Computed values

Q: What does r2SCAN+rVV10 give for glassy Ge₁₉As₂₇Te₄₀Se₁₄ (remark: a learned potential made the glass)?
A: The harmonic specific heat at 500 K is 0.255 J/g·K and the harmonic specific heat at 600 K is 0.257 J/g·K.

Q: What does DFT-r2SCAN give for a-Fe₅₉Co₂₁Zr₁₃Ga₇ (remark: a learned potential made the glass)?
A: The harmonic specific heat at 100 K is 0.232 J/g·K, the harmonic specific heat at 150 K is 0.306 J/g·K, the harmonic specific heat at 200 K is 0.342 J/g·K, the harmonic specific heat at 250 K is 0.362 J/g·K, the harmonic specific heat at room temperature is 0.373 J/g·K and the harmonic specific heat at 400 K is 0.385 J/g·K.

Task: estimate the r2SCAN+rVV10 result for amorphous Sn80Zn20 oxide (remark: a learned potential made the glass).
Answer: harmonic specific heat at 500 K 0.456 J/g·K and harmonic specific heat at 600 K 0.471 J/g·K

Task: estimate the r2SCAN+rVV10 result for glassy In₁₂Si₃₅Te₅₃ (remark: a learned potential made the glass).
Answer: harmonic specific heat at 500 K 0.265 J/g·K and harmonic specific heat at 600 K 0.267 J/g·K

Q: What does r2SCAN+rVV10 give for amorphous Si63Ge27Na10 oxide (remark: a learned potential made the glass)?
A: The harmonic specific heat at 100 K is 0.257 J/g·K, the harmonic specific heat at 150 K is 0.388 J/g·K, the harmonic specific heat at 200 K is 0.494 J/g·K, the harmonic specific heat at 250 K is 0.581 J/g·K, the harmonic specific heat at room temperature is 0.653 J/g·K and the harmonic specific heat at 400 K is 0.761 J/g·K.

Q: What does r2SCAN+rVV10 give for glassy As₂₂Te₆₆Se₁₂ (remark: a learned potential made the glass)?
A: The harmonic specific heat at 500 K is 0.224 J/g·K and the harmonic specific heat at 600 K is 0.225 J/g·K.

Task: estimate the r2SCAN+rVV10 result for glassy Si₅₇C₈H₃₅ (density 2.213 g/cm³) (remark: a learned potential made the glass; the alloy has partly unmixed).
Answer: harmonic specific heat at 100 K 0.342 J/g·K, harmonic specific heat at 150 K 0.523 J/g·K, harmonic specific heat at 200 K 0.668 J/g·K, harmonic specific heat at 250 K 0.777 J/g·K, harmonic specific heat at room temperature 0.862 J/g·K and harmonic specific heat at 400 K 0.980 J/g·K

Q: What does r2SCAN+rVV10 give for amorphous Si36Al32Ti25P7 oxide (remark: a learned potential made the glass)?
A: The harmonic specific heat at 500 K is 0.929 J/g·K and the harmonic specific heat at 600 K is 0.982 J/g·K.